Computed values

Compound  Space group  Theory  Remark  Result
MoVAs2  P-3m1  optB88-vdW  -  unit cell volume 63.63 Å³; number of atoms in the cell 4
TmIn3  Pm-3m  r2SCAN+D4  -  cell volume V 94.64 Å³; number of atoms in the cell 4
Ni2VSc  P4/mmm  SevenNet-l3i5 (machine-learned potential)  -  unit cell volume 56.48 Å³; number of atoms in the cell 4
Ti6P2O  C2/m  HSE06  -  volume of the unit cell 244.2 Å³; number of atoms in the cell 18
Sn2Si3C5  P3m1  optB88-vdW  -  conventional cell volume 128.5 Å³; number of formula units Z 1
Ni3InN  Pm-3m  PBEsol  -  volume of the conventional unit cell 55.70 Å³; number of atoms in the cell 5; volume per atom 11.14 Å³
MoV  P4/nmm  PBE  -  unit cell volume (4 atoms) 58.16 Å³
BiCd2Ba4AsSb2  Pm  r2SCAN  -  conventional cell volume (10 atoms) 370.8 Å³
GaAgO2  I-42d  HSE06  -  cell volume (16 atoms) 219.2 Å³
Pd4PtFeMn2  Pmm2  PBEsol  not the ground state  conventional cell volume 113.1 Å³; number of formula units Z 1
GaCu3Mn3Ge  Amm2  r2SCAN  -  unit cell volume (16 atoms) 214.2 Å³
Nb3Ta2CN4  I4/mmm  PET-OMat-S (machine-learned potential)  -  conventional cell volume (20 atoms) 221.9 Å³
Hf6C3N2O  C2/m  PBEsol  -  conventional cell volume (24 atoms) 285.1 Å³
Ga2Al2SnO8  C2/m  SevenNet-0 (machine-learned potential)  -  unit cell volume 294.4 Å³; number of formula units Z 2; volume per atom 11.32 Å³
Bi2TeSe6  C2/m  r2SCAN+D4  -  unit cell volume (18 atoms) 499.0 Å³
Li2MgPb  P63/mmc  PBEsol  -  unit cell volume (8 atoms) 176.6 Å³
Al2Ga3In3N8  Cm  GFN1-xTB (tight binding)  -  unit cell volume 459.3 Å³; number of formula units Z 2
Al2Ga2In3P7  R3m  PET-OMat-S+D3(BJ) (machine-learned potential)  -  cell volume (hexagonal axes, 42 atoms) 941.8 Å³
TaAm2YO6  P2_1/c  r2SCAN  -  conventional cell volume (Z = 2) 280.2 Å³
C15 Zn2Hf  Fd-3m  r2SCAN  -  volume of the unit cell (Z = 8) 386.2 Å³; volume per atom 16.09 Å³
Ga3Mn4Mg  R-3m  PBEsol  -  unit cell volume (hexagonal axes) 313.3 Å³; number of formula units Z 3
Ag2Li2SeS  Pm  vdW-DF-C09  -  volume of the conventional unit cell (6 atoms) 112.8 Å³
VNbBa2C2N2  Pmma  r2SCAN  -  unit cell volume (16 atoms) 264.6 Å³; volume per atom 16.54 Å³
In2MgS4  Fd-3m  r2SCAN  -  unit cell volume 1260 Å³; number of formula units Z 8; volume per atom 22.50 Å³
Bi3InAu2  P4/mmm  PET-OMAD-S (machine-learned potential)  -  volume of the unit cell (6 atoms) 148.3 Å³; volume per atom 24.71 Å³
K3RbTe2Br8I4  Pm  HSE06  -  cell volume V 717.5 Å³; number of formula units Z 1
RhBaSi  P4/nmm  r2SCAN  -  conventional cell volume (6 atoms) 169.3 Å³
Nb2Ta3C5  Immm  SevenNet-0 (machine-learned potential)  -  cell volume V 226.7 Å³; number of formula units Z 2
Y3ZnAlIn  I4/mmm  r2SCAN  -  unit cell volume 580.8 Å³; number of atoms in the cell 24; volume per atom 24.20 Å³
SnNi4Y  Cmmm  LDA  -  unit cell volume 171.1 Å³; number of atoms in the cell 12
IrIn2O6  Pnnm  r2SCAN  -  cell volume 238.7 Å³; number of formula units Z 2; volume per atom 13.26 Å³
Be2WMoN4  Pmn21  r2SCAN  -  conventional cell volume 141.3 Å³; number of formula units Z 2